DFT results

PBEsol gives barium zinc oxide (No. 63) a cell volume V (Z = 4) of 242.9 Å³ and a volume per atom of 15.18 Å³.
SevenNet-0 (machine-learned potential) gives Pd₅GeP (No. 123) a cell volume V of 107.2 Å³, a number of formula units Z of 1 and a volume per atom of 15.31 Å³.
r2SCAN gives Cr2InB2 (Cmmm) a unit-cell volume of 107.0 Å³, a number of atoms in the cell of 10 and a volume per atom of 10.70 Å³.
r2SCAN gives ScLi₂BS₄ (No. 82) a unit cell volume (16 atoms) of 304.8 Å³.
r2SCAN predicts that AuLiNa (No. 74) has a conventional cell volume (Z = 4) of 233.3 Å³ and a volume per atom of 19.44 Å³.
r2SCAN predicts that ordered Hf₀.₅Zr₀.₅Pt₈ (No. 12) has a unit-cell volume of 565.5 Å³, a number of atoms in the cell of 36 and a volume per atom of 15.71 Å³.
LDA gives GaCdNi₄Ti₂ (No. 123) a cell volume V of 100.4 Å³ and a number of atoms in the cell of 8.
r2SCAN gives GaZn₈Cu₆ (No. 148) a cell volume V (hexagonal axes) of 638.1 Å³ and a number of atoms in the cell of 45.
SevenNet-l3i5 (machine-learned potential) gives ditungsten nitride (No. 136) a volume of the unit cell (Z = 2) of 75.29 Å³.
PBEsol predicts that Mg4HfZr3Rh4Ga4 (P-43m) has a unit cell volume of 266.0 Å³ and a number of formula units Z of 1.
PET-OMAD-S+D3(BJ) (machine-learned potential) predicts that C₁₀H₄F₂O₂S (No. 62) has a unit cell volume (Z = 4) of 819.6 Å³.
PBE gives TiZr₂HfS₈ (No. 115) a unit cell volume of 241.3 Å³, a number of formula units Z of 1 and a volume per atom of 20.10 Å³.
PBE gives Nb2Se3 (P21/m) a unit-cell volume of 205.5 Å³ and a number of atoms in the cell of 10.
PET-MAD-S 1.6 (machine-learned potential) gives ordered Mg₀.₂₅Cd₀.₅Zn₀.₂₅Te (No. 25) a unit cell volume (8 atoms) of 264.2 Å³.
PBEsol gives Ga₂AlYN₄ (No. 82) a volume of the unit cell of 200.5 Å³ and a number of formula units Z of 2.
PBEsol predicts that Fe₂Li₂PAs (No. 99) has a conventional cell volume of 82.09 Å³ and a number of formula units Z of 1.
r2SCAN gives LaLuB4C4 (P4/m) a unit cell volume of 107.3 Å³ and a number of atoms in the cell of 10.
r2SCAN predicts that MnHf (No. 227) has a volume of the unit cell of 1686 Å³ and a number of formula units Z of 48.
SCAN+rVV10 predicts that FeFrF₆ (No. 148) has a cell volume (hexagonal axes) of 387.8 Å³ and a number of atoms in the cell of 24.
r²SCAN+rVV10 predicts that InBi₂S₄F (No. 12) has a unit-cell volume of 341.9 Å³ and a number of formula units Z of 2.
r2SCAN gives Zn₁₇La₂ (No. 166) a unit cell volume (hexagonal axes) of 929.7 Å³ and a number of formula units Z of 3.
BLYP predicts that Ba(N3)2 (P21/m) has a conventional cell volume (Z = 2) of 246.4 Å³.
r2SCAN predicts that AgMnSe₂O₆ (No. 14) has a unit-cell volume of 262.0 Å³ and a number of atoms in the cell of 20.
EAM (force field) predicts that Ni3Au (Pm-3m) has a unit cell volume (Z = 1) of 49.50 Å³ and a volume per atom of 12.37 Å³.